Crystal, Symmetry, Functional, Remark, Result
ZnTi3B4, No. 47, r2SCAN, -, unit cell volume 80.96 Å³; number of formula units Z 1
NiPtGe, F-43m, PET-OMat-S (machine-learned potential), -, unit cell volume 185.0 Å³; number of atoms in the cell 12; volume per atom 15.41 Å³
MgNb2N4, Fd-3m, r2SCAN, -, volume of the unit cell 681.0 Å³; number of formula units Z 8
Pd5MgYP2, No. 123, r2SCAN, -, volume of the conventional unit cell 142.1 Å³; number of formula units Z 1
ZnCa3O, No. 221, SCAN, -, unit cell volume 110.7 Å³; number of formula units Z 1
AgAlOSe, Pmm2, revPBE+D3(BJ), -, cell volume (4 atoms) 93.02 Å³
Ti3S5Se, No. 146, rVV10, -, "conventional cell volume (hexagonal axes, 27 atoms) 542.6 Å³"
Al2S3, No. 12, MACE-MPA-0+D3(BJ) (machine-learned potential), -, cell volume 371.8 Å³; number of formula units Z 4
Fe5TiO8, R-3m, PBE, not the ground state, cell volume (hexagonal axes) 464.9 Å³; number of atoms in the cell 42
rock-salt ScN, Fm-3m, revPBE, -, volume of the conventional unit cell 93.02 Å³; number of atoms in the cell 8; volume per atom 11.63 Å³
Mg5SeS4, R-3m, r2SCAN, -, conventional cell volume (hexagonal axes) 545.1 Å³; number of formula units Z 3
NbB2, No. 65, optB88-vdW, -, unit cell volume (Z = 2) 55.95 Å³
Mg8Th6Na2RbP8N6H, No. 160, r²SCAN+rVV10, -, "cell volume (hexagonal axes, Z = 3) 1932 Å³"
Nb2ZrCN2, No. 44, PBEsol, -, unit cell volume 133.9 Å³; number of atoms in the cell 12
Cu3TlSe2, No. 12, r2SCAN, -, unit cell volume 472.1 Å³; number of formula units Z 4; volume per atom 19.67 Å³
Zn6Mg2Ba, No. 71, r2SCAN, -, volume of the conventional unit cell (18 atoms) 384.3 Å³; volume per atom 21.35 Å³
NaLiCa2H2Si2O8, P1, PBE, -, volume of the conventional unit cell 184.4 Å³; number of formula units Z 1; volume per atom 11.53 Å³
ZnAu3Cu4, No. 71, r2SCAN, -, cell volume V (16 atoms) 225.0 Å³
BaSiTeO6, No. 149, r²SCAN+rVV10, -, volume of the conventional unit cell (Z = 1) 124.3 Å³
PtPdNi2Si2, P4mm, OFR2, -, volume of the conventional unit cell 75.10 Å³; number of atoms in the cell 6; volume per atom 12.52 Å³
In3P2As, No. 44, GFN1-xTB (tight binding), -, cell volume 324.2 Å³; number of atoms in the cell 12
CsRb3TeHI, Imm2, PET-MAD-S 1.6+D3(BJ) (machine-learned potential), -, conventional cell volume 576.4 Å³; number of formula units Z 2; volume per atom 41.17 Å³
Zn2NbMg, No. 225, PBEsol, -, volume of the conventional unit cell 254.7 Å³; number of atoms in the cell 16
SrPb2O2Cl2, C2/m, r²SCAN+rVV10, -, unit cell volume (Z = 2) 333.6 Å³